{"compound": "LaPS4", "space_group": "#142", "system": "Eu_{La}, 8b position, fractional coordinates 0, 0.25, 0.12, optimal growth conditions for forming the defect", "method": "r2SCAN+rVV10 with HSE06 band edges", "formation energy at the VBM for charge state +1 [eV]": 0.12, "formation energy at the VBM for charge state 0 [eV]": -0.03, "formation energy at the VBM for charge state -1 [eV]": 1.75}
{"compound": "thallium copper tantalum sulfide Tl3Cu3Ta2S8", "space_group": "#5", "system": "Ta_{Cu}, 4c site (0.13, 0.25, 0.68), most favorable growth conditions for this defect", "method": "r2SCAN+rVV10 with HSE06 band edges", "formation energy at the VBM for charge state -3 [eV]": 11.15, "formation energy at the VBM for charge state -4 [eV]": 14.23}